[GGA-PBEsol] Au1 Zn1 [No. 51]: volume of the unit cell (4 atoms) = 61.26 Å³
[MACE-MPA-0 (machine-learned potential)] Ca1 La1 Ru2 Sn2 [No. 99]: unit cell volume = 149.9 Å³, number of atoms in the cell = 6